Calculated properties

1. rhombohedral Bi6ZrO12 (bismuth zirconium oxide) (R-3): r2SCAN+rVV10 (remark: the magnetic order is undecided) net magnetic moment μ 0.1 μB per atom
2. monoclinic NaAg2SnF8 (sodium silver tin fluoride) (P2/m): r2SCAN+rVV10 per-atom electron population of the occupied Ag(4d) states 9.6, normalized first moment of the occupied Ag 4d projected density of states about the VBM -1.71 eV, per-atom electron population of the occupied Sn(5s) states 0.5, normalized first moment of the occupied Sn 5s projected density of states about the VBM -8.10 eV, per-atom electron population of the occupied Sn(5p) states 0.7, normalized first moment of the occupied Sn 5p projected density of states about the VBM -5.73 eV
3. K2CdZr3S8 (R3m): r2SCAN with spin–orbit coupling magnitude of the valence-band spin splitting 0.00 meV, conduction-band spin splitting 0.00 meV
4. tetragonal AgCu2TaS4 (silver copper tantalum sulfide) (P-42m), hole carriers: HSE06 with spin–orbit coupling Seebeck coefficient α for a doping density of 1e+18/cm³ at 600 K 669 μV K⁻¹, Seebeck coefficient α for a doping density of 1e+19/cm³ at 600 K 471 μV K⁻¹, Seebeck coefficient α for a doping density of 1e+20/cm³ at 600 K 278 μV K⁻¹, Seebeck coefficient α for a doping density of 1e+21/cm³ at 600 K 111 μV K⁻¹
5. tetragonal Ta-Co compound Ta8Co (I4/mmm), biaxial ε∥ = -1%, (001) plane: PBEsol+DMFT largest local d moment surviving at long times in the paramagnet 0.223 μB, maximum equal-time d-shell moment 1.502 μB, quasiparticle mass renormalisation 1.065
6. trigonal Ba6PtRu2O12Cl2 (P-3m1), for T = 300 K: r²SCAN phonon frequency below which 50% of the heat is carried 44 1/cm, phonon frequency below which 90% of the heat is carried 348 1/cm
7. monoclinic Y-Ir compound Y5Ir (C2/m): r²SCAN normalized volume derivative of the magnetic moment, (V/M)(dM/dV) 3.83, bulk modulus −V(∂P/∂V) 46.9 GPa
8. tetragonal Ir-Cu-Zn compound Ir3CuZn4 (I4/mmm): r²SCAN B0 203 GPa
9. triclinic C10H16CoO10 (P-1): HSE06 computed VBM–CBM gap 4.1 eV
10. LuOBr (P4/nmm): r2SCAN+rVV10 energy above hull (E_hull) 13 meV/atom, cohesive energy of the solid 6.15 eV/atom, density 7.74 g/cm3
11. rhombohedral TiV2MoO6 (titanium vanadium molybdenum oxide) (R3): r2SCAN+U and HSE06 clamped-ion dielectric permittivity ε(∞) 7.72, ε0 − ε∞ 13.2, refractive index 2.78, birefringence Δn 0.044, reflectivity below the band gap 0.221, optical polarizability 17.7 Å³ per formula unit
12. monoclinic Sc4Bi2AsTe (P2/m): r2SCAN+rVV10 B0 73 GPa
13. Mg3SeO6 (R-3), at 600 K: r²SCAN a-axis lattice thermal conductivity 5.7 W/(m K), κL along b 5.7 W/(m K), lattice part of the thermal conductivity along c 6.1 W/(m K)
14. TiNbSnB (P-6m2): r²SCAN plasma frequency ωp 3.50 eV, Fermi-surface rms average of vF 4.68 ×10⁵ m/s, bulk resistivity × electron mean free path 21.4 ×10⁻¹⁶ Ω m², ħω_p,min 1.89 eV, ħω_p (max) 4.08 eV, ρ0λ along the best axis 16.0 ×10⁻¹⁶ Ω m²
15. tetragonal Sr3PbF8 (strontium lead fluoride) (I4/mmm): r²SCAN nearest-neighbour bond length d(Sr–F) 2.51 Å, nearest-neighbour bond length d(Pb–F) 2.55 Å
16. orthorhombic BaVF5 (barium vanadium fluoride) (P212121): r2SCAN+U and HSE06 vibrational frequency with the highest IR intensity 519 1/cm, IIR of the strongest band 495 km/mol, total infrared intensity 2018 km/mol, wavenumber of the highest-lying longitudinal polar phonon 635 1/cm
17. tetragonal beta-Bi2O3, n-type carriers: r2SCAN with spin–orbit coupling Seebeck coefficient α for a doping density of 1e+18/cm³ at 300 K -370 μV K⁻¹, Seebeck coefficient α for a doping density of 1e+19/cm³ at 300 K -181 μV K⁻¹, Seebeck coefficient α for a doping density of 1e+20/cm³ at 300 K -54 μV K⁻¹
18. orthorhombic Sc3CuN (scandium copper nitride) (Cmcm): r²SCAN (remark: metallic, and in good metals electrons carry most of the heat) B/G 2.07, P-wave velocity VP 6.41 km/s, transverse elastic wave velocity vt 3.48 km/s, average sound velocity 3.88 km/s, Debye temperature (ΘD) 455 K, minimal lattice thermal conductivity (k_min) 1.2 W/(m K)
19. monoclinic K2AcSbS4 (P2/m): PET-OMat-S (machine-learned potential) lowest Γ-point phonon frequency excluding acoustic modes (imaginary reported as negative) -99.75 1/cm
20. orthorhombic TiMoN2 (titanium molybdenum nitride) (Pmmn): r²SCAN enthalpy of formation -1.2 eV/atom
21. hexagonal Ba3Ta6Si4O26 (P-62m): r²SCAN ∂Eg/∂p 44.8 meV/GPa, computed ∂Eg/∂(ln V) -4.96 eV, computed logarithmic volume derivative of the minimum direct bandgap -4.77 eV, bulk modulus −V(∂P/∂V) 111 GPa
22. tetragonal Cs2CuCdCl6 (cesium copper cadmium chloride) (I4/mmm): r2SCAN+rVV10 average volume per atom 27 Å³/atom
23. rhombohedral Cu2SF (R-3m): r²SCAN size of the S NMR quadrupolar coupling CQ 17.7 MHz, highest-frequency S NQR line 8.86 MHz, F-site Vzz 14.4 ×10²¹ V/m², η of the EFG at F 0.00
24. orthorhombic La2SiAs (Cmcm): r2SCAN+rVV10 reflectivity at 450 nm 37 %, reflectivity at 550 nm 36 %, reflectivity at 633 nm 37 %, reflectivity at 650 nm 37 %